{"formula": "B1 Mg1 Pd2 Rh1", "sg": "P4/mmm", "xc": "r²SCAN", "distance to the convex hull [meV per atom]": 68, "cohesive energy [eV/atom]": 4.81, "density of states at the Fermi energy [per eV per atom]": 0.04, "band-structure Sommerfeld coefficient γ_band [mJ/(mol K²)]": 0.55, "density ρ [g/cc]": 8.34}
{"formula": "Cr1 Pt5 Sb1", "sg": "P4/mmm", "xc": "r²SCAN", "distance to the convex hull [meV per atom]": 0.0, "cohesive energy [eV/atom]": 5.25, "density of states at the Fermi energy [per eV per atom]": 0.79, "band-structure Sommerfeld coefficient γ_band [mJ/(mol K²)]": 13.09, "density ρ [g/cc]": 16.25, "formation energy with SOC [eV/atom]": -0.303}
{"formula": "CrNiPt3", "sg": "Cmcm", "xc": "r²SCAN", "distance to the convex hull [meV per atom]": 26, "cohesive energy [eV/atom]": 5.31, "density of states at the Fermi energy [per eV per atom]": 0.86, "band-structure Sommerfeld coefficient γ_band [mJ/(mol K²)]": 10.15, "density ρ [g/cc]": 16.51, "formation energy with SOC [eV/atom]": -0.260}
{"formula": "Ti2MnCoIr2Ga2", "sg": "P-4m2", "xc": "r²SCAN", "distance to the convex hull [meV per atom]": 17, "cohesive energy [eV/atom]": 5.34, "density of states at the Fermi energy [per eV per atom]": 0.30, "band-structure Sommerfeld coefficient γ_band [mJ/(mol K²)]": 5.76, "density ρ [g/cc]": 10.9, "formation energy with SOC [eV/atom]": -0.678}
{"formula": "Ni2RhIr2", "sg": "C2/m", "xc": "r²SCAN", "distance to the convex hull [meV per atom]": 32, "cohesive energy [eV/atom]": 5.79, "density of states at the Fermi energy [per eV per atom]": 1.09, "band-structure Sommerfeld coefficient γ_band [mJ/(mol K²)]": 12.85, "density ρ [g/cc]": 15.81, "formation energy with SOC [eV/atom]": 0.000}
{"formula": "Cr1 Ga4 V4", "sg": "I4/mmm", "xc": "r²SCAN", "distance to the convex hull [meV per atom]": 85, "cohesive energy [eV/atom]": 3.91, "density of states at the Fermi energy [per eV per atom]": 0.57, "band-structure Sommerfeld coefficient γ_band [mJ/(mol K²)]": 12.15, "density ρ [g/cc]": 7.07}
{"formula": "In1 Pd14 Sb1", "sg": "P4/mmm", "xc": "r²SCAN", "distance to the convex hull [meV per atom]": 13, "cohesive energy [eV/atom]": 4.13, "density of states at the Fermi energy [per eV per atom]": 0.88, "band-structure Sommerfeld coefficient γ_band [mJ/(mol K²)]": 33.3, "density ρ [g/cc]": 11.59, "formation energy with SOC [eV/atom]": -0.235}
{"formula": "Ir2 Nb1 Te6", "sg": "C2/m", "xc": "r2SCAN+rVV10", "distance to the convex hull [meV per atom]": 88, "cohesive energy [eV/atom]": 4.45, "density of states at the Fermi energy [per eV per atom]": 0.46, "band-structure Sommerfeld coefficient γ_band [mJ/(mol K²)]": 9.81, "density ρ [g/cc]": 9.05, "formation energy with SOC [eV/atom]": -0.326}